Computed values

At the GGA-PBEsol level, high tridymite (SiO₂) shows a unit-cell volume of 208.7 Å³ and a number of formula units Z of 4.

At the BEEF-vdW level, Hf2Zr2Se7Te [Pm] shows a volume of the conventional unit cell of 341.0 Å³ and a number of formula units Z of 1.

At the N12 level, Mg₂C₃ [C2/m] shows a cell volume V (Z = 2) of 105.2 Å³.

At the r2SCAN+rVV10 level, C14H16O [P-1] shows a unit cell volume (62 atoms) of 508.4 Å³ and a volume per atom of 8.200 Å³.

According to HSEsol, FrCs₂Cd₃As₃ [P-62m] has a cell volume V of 307.3 Å³, a number of atoms in the cell of 9 and a volume per atom of 34.15 Å³.

At the PBE+D3(BJ) level, w-AlN shows a cell volume V of 41.87 Å³ and a number of formula units Z of 2.

At the r²SCAN level, BaRe3N6 [P-62m] shows a cell volume V (Z = 1) of 141.3 Å³.

At the r2SCAN+D3(BJ)-ATM level, CsRbO2 [C2221] shows a conventional cell volume (16 atoms) of 382.1 Å³ and a volume per atom of 23.88 Å³.

According to PET-OMat-S (machine-learned potential), Ru₂AgNiAl₄ [P4mm] has a unit cell volume of 111.7 Å³ and a number of formula units Z of 1.

At the r²SCAN level, Ti₂MnPt₂CuAl₂ [P-4m2] shows a volume of the conventional unit cell (Z = 1) of 115.8 Å³.

At the r2SCAN+U level, NaVO(PO4) [Pnma] shows a cell volume V (Z = 4) of 363.8 Å³.

At the r²SCAN level, PdInO2 [R-3m] shows a volume of the unit cell (hexagonal axes) of 167.9 Å³ and a number of formula units Z of 3.

At the r²SCAN level, Al₂₃VTe₁₂S₂₄ [P1] shows a unit cell volume (Z = 1) of 1552 Å³.

According to r2SCANh, Ba₈In₈O₁₉ [Cm] has a unit cell volume (70 atoms) of 1208 Å³.

According to r²SCAN, Pt₂Ge [P-3] has a unit cell volume (Z = 3) of 140.6 Å³ and a volume per atom of 15.62 Å³.

According to BEEF-vdW, Lu₂PtAl [Amm2] has a volume of the conventional unit cell of 180.6 Å³ and a number of formula units Z of 2.